Calculated properties

C15 ZrFe$_{2}$
functional: HSE
elastic constant C$_{33}$: 216 GPa
elastic constant C$_{44}$: 69.4 GPa
elastic constant C$_{66}$: 69.4 GPa

Ba$_{2}$In$_{2}$O$_{5}$(100)/KCl(100)
functional: r2SCAN+rVV10
shortest nearest-neighbour distance across the interface: 2.44 angstrom

Ca$_{3}$MgCu (space group P2$_{1}$/m, No. 11)
functional: r²SCAN
ρ$_{calc}$: 2.21 g cm⁻³

RaF$_{4}$ (space group R-3m, No. 166)
functional: r²SCAN
electric field gradient (EFG) V$_{zz}$ at radium nuclei: 1.77 ×10²¹ V/m²
EFG asymmetry parameter η at the Ra site: 0.00